Calculated properties

alpha-molybdenum ditelluride was studied in rev-vdW-DF2, where its unit cell volume (6 atoms) equals 152.1 Å³.
Sr2ZrSnO6 [I4/m, #87] was studied in r2SCAN meta-GGA, where its volume of the unit cell (Z = 2) equals 271.8 Å³.
Within DFT (PBEsol), Cd3HgGe2Te8 [C2, #5] is found to have a conventional cell volume of 944.5 Å³ and a number of formula units Z of 2.
Co3Ga [P63/mmc] was studied in r2SCAN meta-GGA, where its cell volume (8 atoms) equals 91.04 Å³ and its volume per atom equals 11.38 Å³.